When L11 CuNi is calculated with TM, the conventional cell volume (hexagonal axes) is 64.43 Å³ and the number of atoms in the cell is 6.
We ran DFT (PBEsol) on Nb<sub>2</sub>Pt (C2/m) and found that its unit cell volume (Z = 2) is 99.22 Å³ and its volume per atom is 16.54 Å³.
We ran DFT (r2SCAN) on ZrCuSi<sub>2</sub> (P4/nmm) and found that its unit cell volume is 123.8 Å³ and its number of formula units Z is 2.
When wurtzite LiBr (P63mc) is calculated with DFT (PBEsol), the volume of the unit cell (4 atoms) is 98.00 Å³.
We ran DFT (PBEsol) on InAl<sub>3</sub>PSb<sub>3</sub> (R3m) and found that its volume of the unit cell (hexagonal axes, 24 atoms) is 678.4 Å³ and its volume per atom is 28.27 Å³.
When ZrHfC<sub>2</sub> (Pmmn) is calculated with MACE-MPA-0 (machine-learned potential), the unit-cell volume is 103.2 Å³ and the number of atoms in the cell is 8.
We ran r²SCAN+rVV10 on ScCoPtAg (Pmmm) and found that its cell volume V is 61.45 Å³ and its number of formula units Z is 1.
When CsCuSe (Cmcm) is calculated with DFT (r2SCAN), the unit cell volume (12 atoms) is 441.0 Å³.